| Crystal | Symmetry | System | Functional | Remark | Result |
|---|---|---|---|---|---|
| Ba3MgTa2O9 | P-3m1 | - | HSE06, corrected for spin-orbit coupling | - | computed energy gap 4.86 eV |
| Zr4MnCu | P4/mcc | - | DFT (r2SCAN) | - | density ρ 6.87 g/cm^3; decomposition energy ΔEd (compound minus competing phases) 53 meV atom⁻¹; atomisation energy per atom 5.03 eV atom⁻¹; DOS(EF) 1.18 per eV per atom |
| AgGeSiS glass (atomic ratio Ag:Ge:Si:S = 20:19:11:50) | - | - | r2SCAN+rVV10 | a learned potential made the glass | Born effective charge averaged over Ag atoms 1.08 e; Born effective charge averaged over Ge atoms 2.23 e; Born effective charge averaged over S atoms -1.93 e; Born effective charge averaged over Si atoms 2.97 e |
| CaCo6P4 | P-6m2 | - | DFT (r2SCAN) | - | electric field gradient (EFG) Vzz at calcium nuclei -1.62 ×10²¹ V/m²; asymmetry parameter of the electric field gradient at Ca 0.07; abs(CQ) for Ca 1.60 MHz; highest ν_NQR(Ca) 0.343 MHz |
| Sc2AsTe | P63/mmc | (11-20)-oriented surface, thickness t = 9.8 Å | DFT (LDA) | - | electronic density of states near the Fermi level (within about 0.4 eV) 0.534 states/eV per atom |
| 2H-niobium diselenide | - | under +4.5% shear between [1-100] and [0001] | r2SCAN+D3(BJ) | without LO-TO splitting | highest Γ-point phonon frequency 301 cm^-1 |
| Sr6Ta2O11 | P1 | - | DFT (r2SCAN) | signs depend on the cell's orientation | electronic EO coefficient r22^el -0.18 pm/V; electronic EO coefficient r21^el -0.07 pm/V; electronic EO coefficient r62^el -0.07 pm/V; electronic EO coefficient r61^el -0.06 pm/V; electronic EO coefficient r32^el 0.16 pm/V; electronic EO coefficient r23^el 0.04 pm/V |
| Cu(111) on HfSiO4(101) (zircon structure) | - | - | r2SCAN+rVV10 with HSE06 band edges | - | electron Schottky barrier 3.78 eV |
| Y3Cu2Ga | P-3m1 | - | DFT (r2SCAN) | - | Ga 4p orbital occupancy per atom 2.6; DOS-weighted average of E − EF over occupied Ga 4p states -1.89 eV |
| TaCo5 | Cmmm | with the lattice vectors of TaRh5 | DFT-PBEsol | - | electronic density of states near the Fermi level (within about 0.2 eV) 1.101 states/eV per atom; spin polarisation near the Fermi level -63.09 %; largest single-site spin moment (m_max) 1.638 Bohr magnetons |
| LiAcNbN3 | C2/c | - | DFT (r2SCAN) | - | electric field gradient (EFG) Vzz at lithium nuclei -0.124 ×10²¹ V/m²; asymmetry parameter of the electric field gradient at Li 0.24; abs(CQ) for Li 0.120 MHz; highest ν_NQR(Li) 0.061 MHz; electric field gradient (EFG) Vzz at actinium nuclei -11.1 ×10²¹ V/m²; asymmetry parameter of the electric field gradient at Ac 0.32 |
| Ca3LaRhO6 | R-3c | electrons | r2SCAN with spin–orbit coupling | - | thermopower at 600 K for a doping level of 1e+18 cm⁻³ -839 μV K⁻¹; thermopower at 600 K for a doping level of 1e+19 cm⁻³ -640 μV K⁻¹; thermopower at 600 K for a doping level of 1e+20 cm⁻³ -442 μV K⁻¹; thermopower at 600 K for a doping level of 1e+21 cm⁻³ -242 μV K⁻¹ |
| Ca2MnPt4Si3 | P-4m2 | - | DFT (r2SCAN) | - | mean atomic volume 17.7 A^3/atom |
| C9H11NO6S | P-1 | - | r2SCAN+rVV10 | - | energy offset between the first and second valence bands 0.17 eV |
| β-zinc oxalate | - | O vacancy (V_{O}), Wyckoff 4e, fractional coordinates (0.36, 0.71, 0.64), defect formation energy minimized over allowed chemical potentials | r2SCAN with HSE06 band edges | further charges may be stable | formation energy (charge +2, Fermi level at VBM) -1.45 eV; formation energy (charge +1, Fermi level at VBM) 0.64 eV; formation energy (charge 0, Fermi level at VBM) 2.52 eV; formation energy (charge -1, Fermi level at VBM) 6.57 eV; formation energy (charge -2, Fermi level at VBM) 11.03 eV |
| Ba2CdB6O12 | R-3 | holes | HSE06 with spin–orbit coupling | - | thermopower at 900 K for a doping level of 1e+18 cm⁻³ 805 μV K⁻¹; thermopower at 900 K for a doping level of 1e+19 cm⁻³ 607 μV K⁻¹; thermopower at 900 K for a doping level of 1e+20 cm⁻³ 408 μV K⁻¹; thermopower at 900 K for a doping level of 1e+21 cm⁻³ 209 μV K⁻¹ |
| hexagonal boron nitride | - | Cd substituting for B (Cd_{B}) | the study of a defect (r2SCAN+rVV10, along one configuration coordinate) | - | FWHM of the defect emission band at room temperature 0.57 eV; defect Huang-Rhys factor S 3.1 |
| Cs3B3O4(OH)4·2H2O | Cmc21 | - | DFT (r2SCAN) | - | electron mass parallel to the a-axis 0.51 m₀; electron effective mass along c 0.55 m₀; effective electron mass in the b direction 0.55 m₀ |
| ScInSi2O7 | C2 | - | DFT-PBEsol | - | mean high-frequency relative permittivity 3.546; long-wavelength index of refraction (isotropic average) 1.883 |
| VRh2Pt6 | C2/m | - | DFT (r2SCAN) | - | V 3d PDOS at EF (states/eV/V atom) 1.01; Rh 4d PDOS at EF (states/eV/Rh atom) 1.26; Pt 5d PDOS at EF (states/eV/Pt atom) 0.84 |
| Mg2Ti3GaO8 | R-3m | - | PBEsol+DMFT | - | largest persistent d-electron local moment in the paramagnet 0.519 Bohr magnetons; highest instantaneous on-site magnetic moment of the d electrons 1.345 Bohr magnetons; QP mass enhancement 2.036 |
| C2H5Cl3O | Pca21 | - | r2SCAN+rVV10 | - | bulk modulus B 9 GPa |
| W2Ni5Pt5 | C2/m | - | DFT (r2SCAN) | - | mean atomic volume 13.4 A^3/atom |
| Y4AuTeSe2 | P2/m | - | r2SCAN+rVV10 | - | computed SOC-corrected band gap 0.00 eV |
| Tl6SCl4 | P4/mnc | - | r2SCAN+rVV10 | - | average self-force constant of Tl 33 N/m; average self-force constant of S 72 N/m; average self-force constant of Cl 26 N/m |
| FeRh3Ga2 | P-3m1 | - | DFT (r2SCAN) | - | intensity reflection coefficient at 450 nm 54 %; intensity reflection coefficient at 550 nm 52 %; intensity reflection coefficient at 633 nm 49 %; intensity reflection coefficient at 650 nm 48 % |
| KTaO3/Ba0.5Pb0.5Sn0.25Ti0.75O3 heterojunction on Ba0.5Pb0.5Zr0.5Ti0.5O3(001) | - | - | a dielectric-dependent hybrid with spin–orbit coupling | - | band offset VBM(KTaO3) − VBM(Ba0.5Pb0.5Sn0.25Ti0.75O3) -0.287 eV; computed energy gap of KTaO3 3.61 eV; computed energy gap of Ba0.5Pb0.5Sn0.25Ti0.75O3 2.95 eV |
| hexagonal La2O3 | P-3m1 | vacancy of O next to interstitial H | PBE0 | the atom fills the vacancy | charge-state transition level (3+/+) referenced to the VBM 2.70 eV; charge-state transition level (+/2-) referenced to the VBM 5.21 eV |
| La2Ir2In | P4/mbm | - | DFT (r2SCAN) | - | bare conduction-electron plasma energy Ep 3.11 eV; smallest principal Drude plasma energy ħω_p 2.72 eV; ħω of the lowest plasmon 12.89 eV; Q_LSP (−ε′/ε″) at 633 nm 0.12; percentage of solar radiation absorbed by an opaque slab 40 %; visible light transmittance of a 10 nm film 21 % |
| FeAu | P4/mmm | - | WC | - | total magnetic moment per atom 1.46 μ_B/atom |
| InSeS glass (atomic ratio In:Se:S = 15:66:19) | - | - | r2SCAN+rVV10 | a learned potential made the glass; its conductivities tend to be high | minimum thermal conductivity κ_min at room temperature from the Cahill model 0.29 W/m-K; glass-limit thermal conductivity from Cahill's formula for T ≫ ΘD 0.29 W/m-K; longitudinal speed of sound 2.36 km/s; vT 1.26 km/s |
| Ba8Rh3S | R-3m | - | r2SCAN+rVV10 | - | Drude plasma frequency 1.69 eV; vF,rms 3.05 ×10⁵ m/s; resistivity–mean free path product (ρλ) 55.0 ×10⁻¹⁶ Ω m²; smallest intraband plasma frequency 1.52 eV; ωp,max 1.78 eV; figure of merit ρλ along the optimal transport axis 52.9 ×10⁻¹⁶ Ω m² |